DFT results

compound; space group; case; theory; remark; result
monoclinic MgGeN₂; Cm, No. 8; substitutional C impurity at the N site (CN), site at 0.2 0 0.09, multiplicity 2, Wyckoff letter a; r2SCAN with HSE06 band edges; -; "ZPL of the conduction-band-to-defect transition (initial charge state 0) 1.53 eV; dFC (electron capture, initial charge state 0) 0.62 eV; avg. phonon energy (e⁻ capture at q = 0) 65 meV; Huang–Rhys factor S (lower bound, electron capture, q = 0) 9.7; classical electron capture barrier for charge state 0 0.33 eV; Eem (radiative e⁻ capture, initial charge 0) 0.90 eV"
Sc2GeSe4; Fd-3m; As on Ge's site; r2SCAN+rVV10 with HSE06 band edges; further charges may be stable; "ZPL of the conduction-band-to-defect transition (initial charge state +1) 0.91 eV; dFC (electron capture, initial charge state +1) 0.22 eV; avg. phonon energy (e⁻ capture at q = +1) 18 meV; Huang–Rhys factor S (lower bound, electron capture, q = +1) 12.4; classical electron capture barrier for charge state +1 0.55 eV; Eem (radiative e⁻ capture, initial charge +1) 0.69 eV"